1T-tin(IV) selenide (P-3m1, #164)
functional: G₀W₀@r2SCAN
G0W0 onset of fast impact ionisation for electrons: 4.19 eV
calculated G0W0 band gap used for the impact ionization rates: 1.47 eV
G0W0 onset of fast hole-initiated impact ionisation: 2.5 eV
electron lifetime τ(Ec + 15 eV) from G_0W_0: 0.61 fs
experiment: band gap = 1.0 eV